Simulation summary

At the DFT (r2SCAN) level, Fr2HgF5 (P4/mmm) shows a closest Hg–F contact distance of 2.09 angstrom and a closest Fr–F contact distance of 3.25 angstrom.